ordered Sn0.6Si0.3Ge0.1 in #160 by GFN1-xTB (tight binding) → conventional cell volume (hexagonal axes) 866.4 Å³, number of atoms in the cell 30
LuNbS4 in #119 by DFT (PBE) → conventional cell volume (Z = 2) 291.5 Å³, volume per atom 24.29 Å³
HoBi2O4Cl in #123 by DFT (PBE) → conventional cell volume 137.2 Å³, number of formula units Z 1
AlGaP2 in #115 by PBEsol+D3 → conventional cell volume 81.12 Å³, number of formula units Z 1, volume per atom 20.28 Å³
Ge7Si in #8 by r2SCAN meta-GGA → conventional cell volume 359.0 Å³, number of formula units Z 2
sphalerite-type CdSe by PBE+D4 → conventional cell volume 231.1 Å³, number of atoms in the cell 8, volume per atom 28.88 Å³
TiTaNiCu2 in #129 by EAM (force field) (remark: doubtful: it relaxed to a cell whose proportions differ from the given one's by over 8%) → conventional cell volume (Z = 2) 141.2 Å³
Cu3NiAl4 in #146 by PET-OMat-S (machine-learned potential) → conventional cell volume (hexagonal axes) 317.1 Å³, number of formula units Z 3
Cs2SnZnBr6 in I4/m by PET-OMat-S+D3(BJ) (machine-learned potential) → conventional cell volume 684.0 Å³, number of formula units Z 2
GdScSi in #139 by DFT (PBEsol) → conventional cell volume (Z = 4) 268.2 Å³
AuCdAlS3 in Cm by optB88-vdW+U → conventional cell volume (12 atoms) 273.9 Å³
Ti2VSi3 in Amm2 by PET-OMat-S (machine-learned potential) → conventional cell volume (12 atoms) 168.8 Å³
YAlN2 in #156 by rSCAN → conventional cell volume 56.59 Å³, number of atoms in the cell 4, volume per atom 14.15 Å³
Sr2PbSnO in #123 by MS1 → conventional cell volume (5 atoms) 133.4 Å³
CaLaGa3S7 in #35 by r²SCAN+rVV10 → conventional cell volume (Z = 4) 1132 Å³
cubic perovskite LaAlO3 by r2SCAN meta-GGA → conventional cell volume 54.30 Å³, number of atoms in the cell 5
SnPtS4 in #10 by PBE+D3(BJ) → conventional cell volume 120.2 Å³, number of atoms in the cell 6
TiTaPtAl3 in #38 by WC → conventional cell volume 186.6 Å³, number of formula units Z 2, volume per atom 15.55 Å³
IrCo3 in P-6m2 by MACE-MPA-0 (machine-learned potential) → conventional cell volume (8 atoms) 97.14 Å³
ordered Mg0.5Cd0.5S0.25Se0.25Te0.5 in #25 by DFT (PBE) → conventional cell volume 245.0 Å³, number of atoms in the cell 8
VWN2 in #25 by SevenNet-l3i5 (machine-learned potential) → conventional cell volume 38.70 Å³, number of formula units Z 1
monoclinic Nb6C5 by DFT (PBEsol) → conventional cell volume (Z = 2) 262.9 Å³
Pd4Ag in R-3m by DFT (PBEsol) → conventional cell volume (hexagonal axes) 223.4 Å³, number of atoms in the cell 15, volume per atom 14.89 Å³
tetragonal BaTiO3 in P4mm by LAK → conventional cell volume (5 atoms) 67.20 Å³
Sr3V2O6 in #139 by HSE06 hybrid DFT → conventional cell volume (22 atoms) 304.7 Å³
NaHgP in #186 by DFT (PBE) → conventional cell volume 153.4 Å³, number of formula units Z 2, volume per atom 25.57 Å³
B1 AgBr by DFT (PBE) → conventional cell volume (Z = 4) 199.4 Å³, volume per atom 24.92 Å³
Co4As3S5 in R3 by r2SCAN meta-GGA → conventional cell volume (hexagonal axes, 36 atoms) 512.6 Å³
Mg2La3YO8 in #38 by MACE-MPA-0 (machine-learned potential) → conventional cell volume (28 atoms) 376.5 Å³
Sr4Zr3O10 in #139 by r2SCAN meta-GGA → conventional cell volume (34 atoms) 501.5 Å³
Ti4SiCN in #36 by DFT-LDA → conventional cell volume (28 atoms) 330.9 Å³, volume per atom 11.82 Å³
Ca3ZnGa3 in #12 by r2SCAN meta-GGA → conventional cell volume (Z = 4) 667.8 Å³